Computed values

r2SCAN+U run on Ac1 Fe2 O8 Rh1 in #10 finished: sizes of spin moments (with spin-orbit coupling, Fe) = 3.68 μB, sizes of spin moments (with spin-orbit coupling, Rh) = 0.52 μB
HSE run on Au4 W1 in #87 finished: volume = 16.9 Å³ per atom
r2SCAN with HSE06 band edges run on ordered Mg0.5Zn0.5O in #166, aluminum replacing magnesium (Al_Mg), at the chemical potential limit most favorable to the defect finished: formation energy with Fermi level at valence band top (charge +1) = -2.51 eV, formation energy with Fermi level at valence band top (charge 0) = 1.94 eV
r²SCAN run on B2 Fe1 Hf1 in #62 finished: mean Bader basin volume (Hf) = 12.0 Å³, mean Bader basin volume (Fe) = 11.1 Å³, mean Bader basin volume (B) = 9.2 Å³